{"formula": "Mo2Ti2HfN5", "sg": "R3m", "xc": "r²SCAN", "volume of the conventional unit cell (hexagonal axes) [Å³]": 304.0, "number of atoms in the cell": 30}
{"formula": "GaPtZr", "sg": "Pnma", "xc": "r²SCAN", "volume of the conventional unit cell [Å³]": 211.1, "number of formula units Z": 4}
{"formula": "Ni3Au2AgIn2", "sg": "Amm2", "xc": "GGA-PBEsol", "volume of the conventional unit cell [Å³]": 243.9, "number of atoms in the cell": 16, "volume per atom [Å³]": 15.24}
{"formula": "SnTiSe2", "sg": "R-3m", "xc": "r²SCAN", "volume of the conventional unit cell (hexagonal axes) [Å³]": 290.4, "number of formula units Z": 3, "volume per atom [Å³]": 24.20}
{"formula": "Au6Si", "sg": "P4/mmm", "xc": "HSE", "volume of the conventional unit cell (7 atoms) [Å³]": 123.8, "volume per atom [Å³]": 17.68}
{"formula": "CrHf2Pd", "sg": "Fm-3m", "xc": "PET-OMat-S (machine-learned potential)", "volume of the conventional unit cell [Å³]": 274.9, "number of atoms in the cell": 16}
{"formula": "PtSbTe", "sg": "P213", "xc": "r²SCAN", "volume of the conventional unit cell (Z = 4) [Å³]": 287.9}
{"formula": "IrO3", "sg": "R-3c", "xc": "GGA-PBEsol", "volume of the conventional unit cell (hexagonal axes, Z = 6) [Å³]": 253.9, "volume per atom [Å³]": 10.58}
{"formula": "GaIn5As2Sb4", "sg": "Cm", "xc": "HSE", "volume of the conventional unit cell [Å³]": 759.8, "number of formula units Z": 2}
{"formula": "Zr3GeO8", "sg": "I-42m", "xc": "r²SCAN", "volume of the conventional unit cell (Z = 2) [Å³]": 264.0, "volume per atom [Å³]": 11.00}
{"formula": "AlGaInSe3", "sg": "Cm", "xc": "r2SCAN+D3(BJ)", "volume of the conventional unit cell [Å³]": 632.6, "number of atoms in the cell": 24}
{"formula": "VTi2TeSe4", "sg": "P6_3/mmc", "xc": "r2SCAN+rVV10", "volume of the conventional unit cell [Å³]": 347.8, "number of atoms in the cell": 16, "volume per atom [Å³]": 21.74}
{"formula": "AlAu8", "sg": "I4/mmm", "xc": "SevenNet-l3i5 (machine-learned potential)", "volume of the conventional unit cell [Å³]": 319.3, "number of atoms in the cell": 18}
{"formula": "PtSnTe4", "sg": "C2/m", "xc": "SCAN+rVV10", "volume of the conventional unit cell [Å³]": 342.6, "number of formula units Z": 2, "volume per atom [Å³]": 28.55}
{"formula": "Mn", "sg": "Pm-3n", "xc": "r²SCAN", "volume of the conventional unit cell [Å³]": 83.93, "number of atoms in the cell": 8}
{"formula": "Zn2PdY3", "sg": "P4/mmm", "xc": "HSE", "volume of the conventional unit cell [Å³]": 135.3, "number of atoms in the cell": 6}
{"formula": "Ga2CdPt2Li", "sg": "P-3m1", "xc": "r²SCAN", "volume of the conventional unit cell (Z = 1) [Å³]": 94.20}
{"formula": "BiZnTi", "sg": "I4/mmm", "xc": "HSE", "volume of the conventional unit cell [Å³]": 244.3, "number of formula units Z": 4, "volume per atom [Å³]": 20.36}
{"formula": "MnCaO2", "sg": "Pmmn", "xc": "GGA-PBEsol", "volume of the conventional unit cell [Å³]": 95.28, "number of formula units Z": 2}
{"formula": "Pt2B", "sg": "Pnnm", "xc": "optB88-vdW", "volume of the conventional unit cell (Z = 2) [Å³]": 80.63}
{"formula": "Al2Ca3O6", "sg": "I4/mmm", "xc": "GGA-PBEsol", "volume of the conventional unit cell (Z = 2) [Å³]": 250.8}
{"formula": "L12 Rh3Zr", "xc": "GGA-PBE", "volume of the conventional unit cell (Z = 1) [Å³]": 61.88, "volume per atom [Å³]": 15.47}
{"formula": "SrNaSb", "sg": "F-43m", "xc": "r2SCAN+D3(BJ)", "volume of the conventional unit cell [Å³]": 437.1, "number of formula units Z": 4}
{"formula": "AlZnCuPd", "sg": "F-43m", "xc": "r²SCAN", "volume of the conventional unit cell [Å³]": 215.1, "number of formula units Z": 4, "volume per atom [Å³]": 13.44}